First-principles data

amorphous B64H29N7 at 2.025 g/cm³ | r²SCAN+rVV10 (remark: a learned potential made the glass) | pressure: 8.1 GPa